Calculated properties

When NiAl(110) on HfC(001) (rock salt structure) is calculated with r2SCAN+rVV10, the work of separation is 2.36 J/m², the work of adhesion (at most twice the metal's surface energy) is 2.36 J/m², the contact angle is 79.5 degrees and the spacing is 2.22 Å.
We ran r2SCAN+rVV10 on hexagonal YSi$_{2}$(11-20) grown on orthorhombic Rb$_{2}$S$_{5}$(001) (remark: this method failed a lab check: work of separation) and found that its work of separation is 0.81 J/m².
When Fm-3m KH(110) on P42/mnm SnO2(100) is calculated with r2SCAN+rVV10, the work of separation is 0.995 J/m², the shortest distance across is 1.73 Å and the interface dipole is -3.36 eV.
We ran r2SCAN+rVV10 on 6H SiC(0001)B on R-3m B6P(0001) and found that its work of separation is 5.99 J/m², its shortest distance across is 1.59 Å and its interface dipole is -0.37 eV.
When tetragonal MgF$_{2}$(100) grown on hexagonal LiNbO$_{2}$(0001) is calculated with r2SCAN+rVV10, the work of separation is 0.358 J/m², the shortest distance across is 1.94 Å and the interface dipole is 1.20 eV.
When hexagonal WS$_{2}$(0001) grown on hexagonal CuAlO$_{2}$(10-10) is calculated with r2SCAN+rVV10, the work of separation is 0.391 J/m², the shortest distance across is 2.98 Å and the interface dipole is 0.0869 eV.
When Fm-3m VN(100) on P21/c As2Se3(010) is calculated with r2SCAN+rVV10 (remark: this method failed a lab check: work of separation), the work of separation is 0.508 J/m².
When Pn-3m Cu2O(111) on Fm-3m SnF3(111) is calculated with r2SCAN+rVV10, the work of separation is 0.63 J/m², the shortest distance across is 1.92 Å and the interface dipole is 0.33 eV.
We ran r2SCAN+rVV10 on cubic HgF$_{2}$(110) grown on trigonal BaMg$_{2}$Sb$_{2}$(10-11) and found that its work of separation is 2.96 J/m² and its shortest distance across is 1.86 Å.
We ran r2SCAN+rVV10 on tetragonal Pd$_{4}$Se(100) grown on cubic AlAs(110) (remark: this method failed a lab check: work of separation) and found that its work of separation is 2.29 J/m².
When rhombohedral Fe$_{2}$O$_{3}$(0001) grown on orthorhombic AlTaO$_{4}$(010) is calculated with r2SCAN+rVV10, the work of separation is 1.75 J/m², the shortest distance across is 1.87 Å and the interface dipole is -1.07 eV.
When Ir(001) on Ga$_{2}$O$_{3}$(100) (β-gallia structure) is calculated with r2SCAN+rVV10 (remark: this method failed a lab check: a work of adhesion's change between two substrates), the work of separation is 1.16 J/m², the work of adhesion (at most twice the metal's surface energy) is 1.16 J/m² and the contact angle is 132 degrees.
When cubic Na(110) grown on tetragonal YB$_{4}$(100) is calculated with r2SCAN+rVV10, the work of separation is 1.41 J/m², the shortest distance across is 2.64 Å and the contact potential is -0.876 eV.
We ran r2SCAN+rVV10 on W(111) (Im-3m) grown on rhombohedral Te$_{4}$O$_{9}$(0001) (remark: this method failed a lab check: work of separation) and found that its work of separation is 3.62 J/m².
We ran r2SCAN+rVV10 on P-6m2 NbN(10-11) on Pnma Sb2Se3(100) (remark: this method failed a lab check: work of separation) and found that its work of separation is 2.33 J/m².
We ran r2SCAN+rVV10 on Mg(0001) on TiN(110) (rock salt structure) and found that its work of separation is 2.23 J/m², its work of adhesion (at most twice the metal's surface energy) is 1.33 J/m², its contact angle is 0 degrees and its spacing is 1.91 Å.